SevenNet-l3i5 (machine-learned potential) predicts that NiBa2O2F2 [I4/mmm, #139] has a volume of the unit cell (Z = 2) of 249.0 Å³ and a volume per atom of 17.78 Å³.